Calculated properties

| Crystal | Space group | System | Method | Remark | Result | lab value |
|---|---|---|---|---|---|---|
| 4H-SiC | P63mc | Si on C's site next to interstitial H | r2SCAN | - | transition level above valence band (+1/-1) 1.46 eV | - |
| sulvanite (Cu₃VS₄) | - | S monovacancy (v_S) | DD-RSH-CAM | further charges may be stable | transition level above valence band (+1/0) 1.00 eV; transition level below conduction band (+1/0) 1.66 eV | - |
| alpha-quartz SiO₂ | - | interstitial Au (Auᵢ) | HSE06 | further charges may be stable | transition level above valence band (+2/+1) 0.68 eV; transition level below conduction band (+2/+1) 7.13 eV; transition level above valence band (+1/-1) 5.06 eV; transition level below conduction band (+1/-1) 2.75 eV | - |
| wurtzite-derived Mg₂SbN₃ | Cmc2₁ | interstitial N (Nᵢ) | r²SCAN with HSE06 band edges | further charges may be stable | transition level above valence band (+3/+2) 0.62 eV; transition level below conduction band (+3/+2) 2.08 eV; transition level above valence band (+2/+1) 0.73 eV; transition level below conduction band (+2/+1) 1.97 eV; transition level above valence band (0/-1) 2.43 eV; transition level below conduction band (0/-1) 0.27 eV | - |
| Zn2OS | I-42d | interstitial H | HSE06 | - | transition level above valence band (+1/0) 2.53 eV; transition level below conduction band (+1/0) 0.03 eV | - |
| CaMg₂Bi₂ | P3̄m1 | interstitial Ca (Caᵢ) | r²SCAN+rVV10 with HSE06 band edges | further charges may be stable | transition level above valence band (+2/+1) 1.10 eV; transition level below conduction band (+2/+1) 0.02 eV; transition level above valence band (+1/0) 1.11 eV; transition level below conduction band (+1/0) 0.01 eV | - |
| Ag₃HfF₇ | Cm | interstitial H (Hᵢ) | r²SCAN with HSE06 band edges | further charges may be stable | transition level above valence band (+1/-1) 2.54 eV | - |
| Cd4ZnSe5 | R3m | Se on Cd's site, site 3a at 0 0 0.4 | r²SCAN+rVV10 with HSE06 band edges | - | transition level above valence band (+2/+1) 0.14 eV; transition level below conduction band (+2/+1) 1.44 eV; transition level above valence band (+1/0) 0.45 eV; transition level below conduction band (+1/0) 1.12 eV; transition level above valence band (0/-1) 1.30 eV; transition level below conduction band (0/-1) 0.27 eV | - |
| rock-salt SrO | Fm-3m | Fe on Sr's site | r²SCAN with HSE06 band edges | - | transition level above valence band (0/-1) 4.33 eV | - |
| CdGa₄As₄S | R3m | antisite S on the As sublattice (SAs), site 3a at 0 0 0.05 | HSE06 | - | transition level above valence band (+1/0) 1.24 eV; transition level below conduction band (+1/0) 0.00 eV | - |
| CaFe2O4-type BaLa₂O₄ | - | interstitial O (Oᵢ) | HSE06 | further charges may be stable | transition level above valence band (0/-2) 2.15 eV; transition level below conduction band (0/-2) 2.39 eV | - |
| ZnO | - | Al-N pair (AlZn–NO) | HSE06 | - | transition level above valence band (+1/0) 0.61 eV; transition level below conduction band (+1/0) 1.92 eV | - |
| CaAl2Te4 | P4/nbm | interstitial Te | HSE06 | - | transition level above valence band (+2/+1) 1.16 eV; transition level below conduction band (+2/+1) 0.82 eV; transition level above valence band (+1/0) 1.16 eV; transition level below conduction band (+1/0) 0.82 eV; transition level above valence band (0/-1) 1.83 eV; transition level below conduction band (0/-1) 0.15 eV | - |
| zinc-blende GaN | F-43m | O on N's site | r²SCAN with HSE06 band edges | further charges may be stable | transition level above valence band (+1/0) 2.98 eV; transition level below conduction band (+1/0) 0.02 eV | GaN (P63mc): defect level below the conduction band = 32.6 meV, or 0.0326 eV (for O, shallow donor, tentative O assignment, optical measurements), defect level below the conduction band = 39 meV, or 0.039 eV (for O, donor, N site, low-concentration limit) |
| MgSnP₂ | I4̄2d | interstitial H (Hᵢ) | r²SCAN with HSE06 band edges | - | transition level above valence band (+1/-1) 1.49 eV; transition level below conduction band (+1/-1) 0.60 eV | - |
| HfSiO4 | I41/amd | Ti on Hf's site next to a vacancy of O | PBE0 | - | transition level above valence band (+2/+1) 3.34 eV; transition level above valence band (+1/0) 4.16 eV; transition level above valence band (0/-1) 4.30 eV; transition level above valence band (-1/-2) 6.13 eV | - |
| Ta₂Sb₂S₇ | Imm2 | Br substitutional on S (BrS), site 4d at 0 0.39 0.58 | HSE06 | further charges may be stable | transition level above valence band (+1/0) 0.64 eV; transition level below conduction band (+1/0) 0.01 eV | - |
| Nb₃Sb₂Te₅ | I4̄3m | Nb monovacancy (VNb) | r²SCAN with HSE06 band edges | further charges may be stable | transition level above valence band (-1/-2) 0.86 eV; transition level below conduction band (-1/-2) 0.39 eV | - |
| SrSnTeO₆ | P312 | antisite Te on the Sn sublattice (TeSn) | r²SCAN with HSE06 band edges | further charges may be stable | transition level above valence band (+2/0) 2.73 eV; transition level below conduction band (+2/0) 1.86 eV | - |
| Mg₂HgSe₃ | Cc | Mg monovacancy (VMg), site 4a at 0.0 0.25 0.5 | r²SCAN+rVV10 with HSE06 band edges | - | transition level above valence band (-1/-2) 1.26 eV; transition level below conduction band (-1/-2) 0.94 eV | - |
| hexagonal MoTe₂ | - | Pm substitutional on Mo (PmMo) | HSE06 | further charges may be stable; 4f levels left out | transition level above valence band (0/-1) 0.41 eV; transition level below conduction band (0/-1) 0.80 eV | - |
| SrCuScS₃ | Cmcm | Fe substitutional on Sc (FeSc) | r²SCAN with HSE06 band edges | further charges may be stable | transition level above valence band (0/-1) 0.87 eV; transition level below conduction band (0/-1) 1.02 eV | - |
| PtS₂ | R3̄m | interstitial Li (Liᵢ) | HSE06 | - | transition level above valence band (+1/0) 1.46 eV; transition level below conduction band (+1/0) 0.30 eV | - |
| cubic HfV₂O₇ | Pa3̄ | O monovacancy (v_O), site 24d at 0.06 0.7 0.41 | r²SCAN with HSE06 band edges | further charges may be stable | transition level above valence band (+2/+1) 3.16 eV; transition level below conduction band (+2/+1) 0.98 eV | - |
| Sr₃ZnPdO₆ | R3̄c | O monovacancy (VO) | r²SCAN with HSE06 band edges | - | transition level above valence band (+1/0) 1.74 eV; transition level below conduction band (+1/0) 2.08 eV; transition level above valence band (0/-1) 2.94 eV; transition level below conduction band (0/-1) 0.88 eV | - |
| BaYAgSe₃ | Cmcm | K substitutional on Ba (KBa) | HSE06 | - | transition level above valence band (0/-1) 0.03 eV; transition level below conduction band (0/-1) 2.04 eV | - |
| amorphous O-Hf (33.3 at.% Hf, balance O) | - | C substitutional on O (CO), mean over sites | r2SCAN | the same calculation in HSE06 failed its lab check; a learned potential made the glass | transition level above valence band (0/-2) 2.51 eV | - |
| amorphous O-Si-N (36.4 at.% Si and 18.2 at.% N, balance O) | - | Cu substitutional on Si (CuSi), mean over sites | HSE06 | this method failed its lab check in oxides; a learned potential made the glass; HSE06 spreads holes too much in silica | transition level above valence band (-1/-2) 2.24 eV; transition level below conduction band (-1/-2) 3.22 eV | - |
| monoclinic ZrO₂ | - | C-Ge pair (CO–GeZr) | HSE06 | - | transition level above valence band (+4/+2) 2.50 eV; transition level below conduction band (+4/+2) 2.70 eV; transition level above valence band (+2/-2) 3.32 eV; transition level below conduction band (+2/-2) 1.88 eV | - |
| Bi₃SbO₇ | P1̄ | interstitial H (Hᵢ) | DD-RSH-CAM | - | transition level above valence band (+1/-1) 3.41 eV; transition level below conduction band (+1/-1) 0.77 eV | - |
| Au₃ScO₆ | P1̄ | antisite Au on the Sc sublattice (AuSc) | r²SCAN with HSE06 band edges | - | transition level above valence band (0/-1) 1.56 eV; transition level below conduction band (0/-1) 0.98 eV; transition level above valence band (-1/-2) 1.88 eV; transition level below conduction band (-1/-2) 0.66 eV | - |
| Zn2BeO3 | Imm2 | O vacancy, site 2b at 0 0.5 0.3 | r²SCAN with HSE06 band edges | further charges may be stable | transition level above valence band (+2/+1) 2.04 eV; transition level below conduction band (+2/+1) 1.53 eV; transition level above valence band (+1/0) 2.14 eV; transition level below conduction band (+1/0) 1.43 eV | - |